DFT results

Within r2SCAN, monoclinic Sr₃MgAg₃ (C2/m) is found to have a cell volume V (28 atoms) of 851.8 Å³ and a volume per atom of 30.42 Å³.
NbW3Mo8 (Cmmm) was studied in r2SCAN, where its cell volume V (Z = 2) equals 381.1 Å³.
Within r2SCAN, orthorhombic LiSrBr₃ (Cmcm) is found to have a cell volume V (20 atoms) of 539.4 Å³.
Within PBE+U, KCrAsO4 (Pna21) is found to have a cell volume V of 458.4 Å³ and a number of formula units Z of 4.
Within r2SCAN, tetragonal Co₄Ni₅ (I4/mmm) is found to have a cell volume V of 190.8 Å³ and a number of atoms in the cell of 18.
NaInSe2 (R-3m) was studied in r2SCAN, where its cell volume V (hexagonal axes) equals 289.1 Å³ and its number of atoms in the cell equals 12.
Within PBEsol, Cu7Al (P-6m2) is found to have a cell volume V of 93.15 Å³ and a number of atoms in the cell of 8.
tetragonal Zr₄GaSi (I422) was studied in r2SCAN, where its cell volume V (Z = 2) equals 238.6 Å³.
Within r2SCAN, rhombohedral Ce₂Rh₃Ga (R3̄m) is found to have a cell volume V (hexagonal axes) of 324.9 Å³ and a number of atoms in the cell of 18.
rhombohedral BiTiO₃ (R3m) was studied in LDA, where its cell volume V (hexagonal axes, 15 atoms) equals 177.9 Å³ and its volume per atom equals 11.86 Å³.
Within r2SCAN+rVV10, orthorhombic Ba₂MgBe₃P₄ (C222) is found to have a cell volume V (20 atoms) of 389.0 Å³.
orthorhombic HfRhPdAg (Pmmm) was studied in SCAN, where its cell volume V (Z = 1) equals 62.89 Å³ and its volume per atom equals 15.72 Å³.
Within r2SCAN, tetragonal LuVGe (P4/nmm) is found to have a cell volume V of 109.6 Å³ and a number of atoms in the cell of 6.
orthorhombic MgReS₄ (Cmmm) was studied in PBEsol, where its cell volume V equals 236.4 Å³ and its number of atoms in the cell equals 12.
monoclinic NaSb (P2₁/c) was studied in r2SCAN, where its cell volume V (Z = 8) equals 477.3 Å³.
Within r2SCAN, monoclinic cobalt phosphosulfide (CoPS) (P2₁/c) is found to have a cell volume V (12 atoms) of 161.0 Å³.